DFT results

With r²SCAN, we obtain for Fe₄HfSi₂ (space group P4₂/mnm) (NM calculation) a density of 8.96 g/cm³, a cohesive energy of 5.06 eV/atom and a states at Fermi level of 1.202 per eV per atom.
With HSEsol, we obtain for the (0001) facet of rhodium sesquisulfide (space group R3̄c) (7.9 Å thick layer) a calculated smallest direct gap of 1.129 eV. In the lab, bulk Rh2S3 (orthorhombic, Pbcn) shows a band gap of 0.8 eV (thermal gap).